Calculations on ZrHfCa2N4 in P2/m (calculated at 300 K) with r²SCAN yield a median free path (heat carriers) of 15 nm, a median speed (heat carriers) of 3.7 km/s and a median lifetime (heat carriers) of 5.1 ps.
With r²SCAN, we obtain for HfMgN2 in R-3m (calculated at 600 K) a median free path (heat carriers) of 15 nm, a median speed (heat carriers) of 3.8 km/s and a median lifetime (heat carriers) of 4.0 ps.
With r2SCAN+U, we obtain for 2H-cuprous ferrite in P63/mmc (calculated at 300 K) a median free path (heat carriers) of 110 nm, a median speed (heat carriers) of 3.9 km/s and a median lifetime (heat carriers) of 24 ps.
Calculations on Na2Tm2B2TeO10 in P21/c (at 600 K) with r²SCAN yield a median free path (heat carriers) of 13 nm, a median speed (heat carriers) of 2.7 km/s and a median lifetime (heat carriers) of 3.8 ps.
Calculations on VLi2F6 in P42/mnm (calculated at 300 K) with r2SCAN+U yield a median free path (heat carriers) of 5.7 nm, a median speed (heat carriers) of 2.8 km/s and a median lifetime (heat carriers) of 2.1 ps.
Calculations on Zn2Mn2Nb2O9 in P-3c1 (at 300 K) with r2SCAN+U yield a median free path (heat carriers) of 7.4 nm, a median speed (heat carriers) of 2.7 km/s and a median lifetime (heat carriers) of 2.5 ps.
Calculations on HfCaLi2F8 in I-4 (calculated at 600 K) with r²SCAN yield a median free path (heat carriers) of 15 nm, a median speed (heat carriers) of 2.5 km/s and a median lifetime (heat carriers) of 5.3 ps.
With r²SCAN, we obtain for KAgZrSeS2 in P21/m (at 300 K) a median free path (heat carriers) of 24 nm, a median speed (heat carriers) of 2.1 km/s and a median lifetime (heat carriers) of 12 ps.